| compound | space group | method | E_f [eV/atom] | measured |
|---|---|---|---|---|
| PdSi | P4/nmm, No. 129 | r2SCAN | -0.45 | PdSi (Pnma): formation enthalpy = -57.7 kJ/mol (298 K) |
| Ti2Co2La3SrO12 | C222, No. 21 | r2SCAN+U | -3.08 | - |
| Al2BeSe4 | I-42m, No. 121 | r2SCAN+rVV10 | -0.99 | - |
| SnInCu | P42/mmc, No. 131 | PBEsol | -0.03 | - |
| Os2Ca2SiGeC | Cm, No. 8 | SCAN+rVV10 | -0.52 | - |
| ScMgNO | Pmma, No. 51 | r2SCAN+D3(BJ)-ATM | -2.46 | - |
| Ti2NpNa3Te6 | C2/m, No. 12 | r2SCAN+rVV10 | -1.08 | - |
| ordered Cs0.2Rb0.8F | C2/m, No. 12 | PBEsol | -2.66 | - |
| LaTlRb2Cl6 | P21/c, No. 14 | r2SCAN+rVV10 | -2.28 | - |
| MgInBr3 | Pnma | HSE06+D3 | -1.28 | - |
| Zn8Hg | I4/mmm, No. 139 | HSE06 | 0.06 | - |
| InCd2AgS4 | I-42m, No. 121 | r2SCAN+rVV10 | -0.72 | - |